Simulation summary

crystal	space group	method	remark	total spin moment [μB/formula unit]
UTc2Ga intermetallic	Fm-3m	PBE	-	0.00
Cr2O3F	Pmn21	r2SCAN	the magnetic order is undecided	5.00
Lu2Ru2O7 (lutetium ruthenium oxide)	Fd-3m	r2SCAN	the magnetic order is undecided	0.00
TlTaO3	Pm-3m	r2SCAN	-	0.00
EuF3 (europium(III) fluoride)	Pnma	r2SCANh	-	6.0
La2Zr2O7	Fd-3m	HSEsol	-	0.00
(H3O)Cl·H2O	Pm	r2SCAN+rVV10	-	0.00
rutile-type copper(II) fluoride	P42/mnm	HSE06	other calculations of this phase find no net moment	1.00